DFT results

Q: What does r²SCAN+D3(BJ) give for CI3F [Pnma] (remark: doubtful)?
A: The mh* (harmonic average over directions) is 1.407 m₀.

Task: estimate the r²SCAN-L result for SiPdGe [Pnma, orthorhombic] (remark: doubtful: it includes the strain energy of another functional's geometry).
Answer: formation enthalpy -0.06 eV per atom

Q: What does r²SCAN give for Hf2GeAs [R-3m, rhombohedral] (remark: metallic, and in good metals electrons carry most of the heat)?
A: The B/G is 1.72, the speed of sound (longitudinal) is 4.64 km/s, the vt is 2.65 km/s, the Debye sound velocity vD is 2.95 km/s, the Debye temperature TD is 324 K and the minimum lattice thermal conductivity is 0.76 W/(m K).

Q: What does r²SCAN give for Y3PdPtAgIn3 [P-6, hexagonal]?
A: The plasma energy ħω_p is 3.64 eV, the rms electron group velocity at EF is 4.97 ×10⁵ m/s, the electrical resistivity times electron MFP is 20.8 ×10⁻¹⁶ Ω m², the lowest Drude plasma frequency is 2.76 eV, the ωp,max is 4.96 eV and the best-axis ρλ is 12.1 ×10⁻¹⁶ Ω m².